First-principles data

Compound, Space group, Case, Theory, Refractive index n at 589 nm with electron-hole interaction
LiCaCoH6, "F-43m, #216", (110) in-plane biaxial strain of -2%, HSE06+BSE, 2.074